At the rSCAN level, FeTa2Ga2 (space group P4/mbm, no. 127) (remark: another spin order may be lower) shows a magnetic moment of 2.24 μB/formula unit.